DFT results

At the r2SCAN+rVV10 level, ternary skutterudite Ge$_{3}$Ir$_{2}$Se$_{3}$ [R-3, rhombohedral] shows a lowest optical phonon frequency at Γ of 74 1/cm, a highest Γ-point phonon frequency including LO–TO splitting of 321 1/cm and a mean polar phonon frequency of 171 1/cm.

At the r2SCAN level, BaGd2O4 [Pnma] shows a lowest optical phonon frequency at Γ of 49 1/cm.

At the r2SCAN+U level, Ge$_{7}$Mn$_{6}$O$_{30}$Ti$_{5}$ [P-1, triclinic] shows a lowest optical phonon frequency at Γ of 44 1/cm.